Crystal  Symmetry  System  Functional  Remark  Result
Pb2ZrF8  Pnma  -  r²SCAN  -  electron density of states mass 6.4 m_e; effective density of conduction states at 300 K 4.1e+20 per cm³; distance to the next conduction band 0.00 eV; hole mass 3.9 m_e; hole density of states mass 11 m_e; effective density of valence states at 300 K 9.5e+20 per cm³
AsS5Cl  P1, No. 1  -  r²SCAN+rVV10  -  electrons per atom (filled shells, As 4s) 1.8; band centre from the valence band top (filled shells, As 4s) -10.10 eV; electrons per atom (filled shells, As 4p) 2.6; electrons per atom (filled shells, S 3p) 4.1; electrons per atom (filled shells, Cl 3p) 5.3; band centre from the valence band top (filled shells, Cl 3p) -3.24 eV
Ag2GeTeO6  R3, No. 146  -  r²SCAN  -  highest polar longitudinal frequency 699 cm-1
AgCdCr2V2Se8  Imm2, No. 44  -  r²SCAN+rVV10  -  energy of formation -0.8 eV/atom
NiAs-type VTe  -  -  r²SCAN+rVV10  -  energy above competing phases -76 meV/atom
Ac2MgTiS6 (actinium magnesium titanium sulfide)  C2/m, No. 12  -  r²SCAN  -  energy above hull 22 meV/atom; cohesive energy 5.15 eV/atom; density 5.28 g/cm³; formation energy with spin-orbit coupling -2.026 eV/atom
BaAu2GeTe2Se2  C2  -  r²SCAN+rVV10  -  electrons per atom (filled shells, Ba 5p) 6.0; band centre from the valence band top (filled shells, Ba 5p) -13.73 eV; electrons per atom (filled shells, Au 5d) 9.7; band centre from the valence band top (filled shells, Au 5d) -3.68 eV; electrons per atom (filled shells, Ge 4s) 1.4; band centre from the valence band top (filled shells, Ge 4s) -9.85 eV
Hf3ZrO (hafnium zirconium oxide)  P-1, No. 2  -  r²SCAN  -  net moment 0.0 μB/atom
C11H11N5O4  P-1, No. 2  -  HSE  -  calculated band gap 3.5 eV
Y-Ni-In compound Y2Ni2In  P4/mbm, No. 127  -  r²SCAN  -  field gradient Vzz (In) 9.14 ×10²¹ V/m²; field gradient's asymmetry (In) 0.00; quadrupole coupling size (In) 171 MHz; highest NQR line (In) 28.4 MHz
half-Heusler HfCoSb  F-43m, No. 216  -  HSE  -  electronic permittivity 15.0; refractive index 3.88; birefringence 0.000; reflectance below the gap 0.348; electronic polarisability 10.8 Å³ per formula unit
ScPd9Ga2  P4/mmm  -  r²SCAN  -  energy of formation -0.6 eV/atom
a-Ge7As7Te43S43  -  -  r²SCAN+rVV10  a learned potential made the glass  density 4.26 g/cm³
ZnGa2Te3S  P1, No. 1  -  r²SCAN  -  refractive indices for light polarised (at θ = 54° from z and φ = −52° from x) 2.803; refractive indices for light polarised (at θ = 80° from z and φ = 46° from x) 2.897; refractive indices for light polarised (at θ = 38° from z and φ = 149° from x) 2.947
Mg2C (magnesium carbide)  Fm-3m, No. 225  (110) surface plane, terminated by half a layer of Mg2C, with Mg2C beneath  r²SCAN  -  outer atoms move out from slab middle (Mg) -0.04 Å; outer atoms move out from slab middle (C) -0.18 Å
GeSiCSn  P3m1, No. 156  -  MACE-MPA-0 (machine-learned potential)  without LO-TO splitting  top optical phonon 617 cm-1
CsNa2YCl6 (cesium sodium yttrium chloride)  R3, No. 146  -  r²SCAN+rVV10  -  energy above hull 50 meV/atom; cohesive energy 3.94 eV/atom; density 2.79 g/cm³
Sr3Lu2Ag2O5Se2  I4/mmm, No. 139  fixed Sr3Sc2Ag2O5Se2 cell  DD-RSH-CAM  -  calculated band gap 3.0 eV
Co3Al2Si  P-3m1  -  r²SCAN  -  energy of formation -0.5 eV/atom
SnTe(100) (Fm-3m) covered by BaZrO3(100) (Pm-3m)  -  -  r²SCAN+rVV10  -  work of separation 0.69 J/m²; shortest distance across 2.16 Å; interface dipole -0.73 eV
ZrVGe (zirconium vanadium germanide)  I4/mmm, No. 139  (001) surface plane, 7.2-Å-thick slab  mBEEF  doubtful: it includes the strain energy of another functional's geometry  surface energy 1.6 J/m2
V4NbGe4  I4/m  -  GGA-PBEsol  -  energy of formation 0.0 eV/atom
Y3InO6 (yttrium indium oxide)  R-3, No. 148  holes  HSE06+SOC  -  Seebeck coefficient at 900 K (doping 1e+18 per cm³) 830 μV/K; Seebeck coefficient at 900 K (doping 1e+19 per cm³) 631 μV/K; Seebeck coefficient at 900 K (doping 1e+20 per cm³) 433 μV/K; Seebeck coefficient at 900 K (doping 1e+21 per cm³) 235 μV/K
interface of β-(AlxGa1−x)2O3 (x = 0.125) with β-AlInxGa1−xO3 (x = 0.25) grown on β-AlIn0.25Ga0.75O3(001)  -  -  a dielectric-dependent hybrid+SOC  -  electron barrier from the first layer into the second 0.313 eV; calculated first layer's gap 5.295 eV; calculated second layer's gap 5.753 eV